{"formula": "TiPd2Zn", "sg": "I4/mmm", "case": "Zr substitutional on Ti, 1 out of 8", "xc": "PET-OMat-S (machine-learned potential)", "substitution energy [eV]": -0.15}
{"formula": "B2 YbZn", "case": "Li substitutional on Zn, 1 out of 16", "xc": "DFT-PBEsol", "substitution energy [eV]": 0.73}
{"formula": "Sc3NiZn2", "sg": "C2/m", "case": "Pt substitutional on Ni, 1 out of 4", "xc": "optB88-vdW", "remark": "doubtful: it includes the strain energy of another functional's geometry", "substitution energy [eV]": -1.74}
{"formula": "CuCd2GaS4", "sg": "Cm", "case": "Ge substitutional on Ga, 1 out of 4", "xc": "r2SCAN+rVV10", "remark": "doubtful: it includes the strain energy of another functional's geometry", "substitution energy [eV]": 1.76}
{"formula": "MgCoGe", "sg": "P4/nmm", "case": "Rh substituting for Co, 1 in 8", "xc": "AM05", "remark": "doubtful: it includes the strain energy of another functional's geometry", "substitution energy [eV]": -0.57}
{"formula": "ZnIn6SiN8", "sg": "P-42m", "case": "Sn substitutional on Si, 1 out of 4", "xc": "DFT-PBEsol", "substitution energy [eV]": 2.77}
{"formula": "SrMgAuAg", "sg": "R3m", "case": "Hf substitutional on Sr, 1 out of 13", "xc": "DFT-r2SCAN", "substitution energy [eV]": 2.08}
{"formula": "B2 PdIn", "case": "Fe substitutional on Pd, 1 out of 16", "xc": "DFT-PBEsol", "substitution energy [eV]": 1.67}
{"formula": "MoSi2-type Au2Al", "sg": "I4/mmm", "case": "Pb substitutional on Al, 1 out of 9", "xc": "DFT-r2SCAN", "substitution energy [eV]": 2.18}
{"formula": "Ruddlesden-Popper K3Ni2F7", "case": "O substitutional on F (site 3 of 3), 1 out of 14", "xc": "r2SCAN+rVV10", "remark": "not the ground state", "substitution energy [eV]": 3.13}
{"formula": "SnSi2Ge3", "sg": "P-4m2", "case": "C substitutional on Ge (site 2 of 4), 1 out of 12", "xc": "r2SCAN+SOC", "substitution energy [eV]": 1.90}
{"formula": "ordered Cd0.5Hg0.25Zn0.25Te", "sg": "R3m", "case": "Li substitutional on Hg, 1 out of 4", "xc": "DFT-PBEsol", "substitution energy [eV]": -0.74}